Computed values

## Hf4C3O [R-3m]
BEEF-vdW results
cell volume (hexagonal axes): 300.1 Å³
number of formula units Z: 3

## Cd2Si2Bi3Sb [C2]
HSE06 results
cell volume (16 atoms): 522.1 Å³
volume per atom: 32.63 Å³

## Ba2Bi3 [C2/m]
PET-MAD-S 1.6 (machine-learned potential) results
cell volume: 392.1 Å³
number of atoms in the cell: 10

## Eu(SH)Br [P6_3mc]
r2SCAN+rVV10 results
cell volume (Z = 2): 206.4 Å³

## Zr2IrAl [P2_1/m]
r2SCAN results
cell volume (8 atoms): 153.1 Å³

## Bi2PbTiO6 [Pmm2]
PBEsol results
cell volume: 168.2 Å³
number of atoms in the cell: 10

## CuAuSn8 [C222]
r2SCAN results
cell volume (20 atoms): 494.6 Å³

## wurtzite InN [P63mc]
PBEsol results
cell volume (4 atoms): 61.57 Å³
volume per atom: 15.39 Å³

## Ti2AuB2 [Cmmm]
r2SCAN+SOC results
cell volume (Z = 2): 117.1 Å³
volume per atom: 11.71 Å³

## AgNbO3 [R-3]
PBE results
cell volume (hexagonal axes, 30 atoms): 417.5 Å³

## Li7Nb12N24 [P-1]
PBEsol results
cell volume (Z = 1): 509.4 Å³
volume per atom: 11.85 Å³

## CuInSn [Cm]
LDA results
cell volume: 121.4 Å³
number of atoms in the cell: 6